## CoAuNa₂O₄ (space group Amm2), (010) slab, 3.6 Å slab
hybrid DFT (HSE06) results
remark: not the ground state
magnetic moment: 0.25 μ_B/atom

## CoMgO₃ (space group R-3)
PBEsol+SOC results
magnetic moment: 0.20 μ_B/atom

## Cd₂Ag₄Sm (space group I4/mmm)
DFT (r2SCAN) results
remark: 4f moments left out
magnetic moment: 0.00 μ_B/atom

## Al₃Ir₂Co (space group P4/mmm)
DFT (r2SCAN) results
remark: the magnetic order is undecided
magnetic moment: 0.00 μ_B/atom

## ilmenite-type TiMnO₃
r²SCAN+U results
magnetic moment: 0.00 μ_B/atom

## CrNb₄Si₃ (space group I4/mcm)
DFT-PBEsol results
magnetic moment: 0.00 μ_B/atom

## TmRbSe₂ (space group R-3m)
hybrid DFT (HSE06) results
magnetic moment: 0.50 μ_B/atom

## GaCu₂Y₅ (space group I4/mcm)
DFT (r2SCAN) results
magnetic moment: 0.10 μ_B/atom

## ThZnN₂ (space group R-3m)
hybrid DFT (HSE06) results
magnetic moment: 0.00 μ_B/atom

## FeMo₅ (space group C2/m)
DFT (LDA) results
magnetic moment: 0.41 μ_B/atom

## MnNdN₂ (space group I-42d)
DFT (r2SCAN) results
remark: 4f moments left out
magnetic moment: 0.00 μ_B/atom

## AuPt₆Fe (space group P4/mmm)
WC results
magnetic moment: 0.54 μ_B/atom

## AlCo₄Si₃ (space group Im-3m)
LDA (VWN) results
magnetic moment: 0.25 μ_B/atom

## Co₂YP₂ (space group I4/mmm)
PBEsol+SOC results
magnetic moment: 0.24 μ_B/atom

## Pa₂CrPbO₈ (space group Cmmm)
DFT (r2SCAN) results
magnetic moment: 0.00 μ_B/atom

## TlIn2GaTe4 (space group I222)
DFT (r2SCAN) results
magnetic moment: 0.00 μ_B/atom

## calcite-type InBO3 (space group R-3c)
r²SCAN+rVV10 results
magnetic moment: 0.00 μ_B/atom

## VScO₃ (space group R-3), (11-20) slab, 7.7 Å slab
DFT-PBEsol results
magnetic moment: 0.40 μ_B/atom

## SnAlN (space group P-3m1)
r²SCAN+rVV10 results
magnetic moment: 0.00 μ_B/atom

## CuRb₃Br₅ (space group Ibam)
r²SCAN+rVV10 results
magnetic moment: 0.11 μ_B/atom

## Cd₂CoMn (space group P4/mmm)
PBEsol+SOC results
magnetic moment: 1.22 μ_B/atom

## Pd₃Pt₂Co (space group R32)
DFT-PBEsol results
magnetic moment: 0.65 μ_B/atom

## NbTi₁₄AlN₁₆Br₁₅Cl (space group P4mm)
r²SCAN+rVV10 results
magnetic moment: 0.00 μ_B/atom

## Ir₂Y₆O (space group P2₁/c)
DFT (r2SCAN) results
magnetic moment: 0.04 μ_B/atom

## Na4Np3TcN8 (space group R-3m)
DFT (r2SCAN) results
magnetic moment: 0.00 μ_B/atom

## Co₆FeMn (space group Cmmm)
DFT (LDA) results
magnetic moment: 0.00 μ_B/atom

## BeMgTe₂ (space group P3m1)
r²SCAN+rVV10 results
magnetic moment: 0.00 μ_B/atom

## Co₂CuRb₄O₇ (space group P-1)
r²SCAN+U results
magnetic moment: 0.00 μ_B/atom

## RuNiTlCl₆ (space group P312)
r²SCAN+U+rVV10 results
magnetic moment: 0.00 μ_B/atom

## WBi₂O₆ (space group C2/c)
DFT (r2SCAN) results
magnetic moment: 0.00 μ_B/atom

## Mg3V2O8 (space group R-3m)
hybrid DFT (HSE06) results
magnetic moment: 0.00 μ_B/atom

## wurtzite CdTe (space group P6₃mc)
HSE06+D3 results
magnetic moment: 0.00 μ_B/atom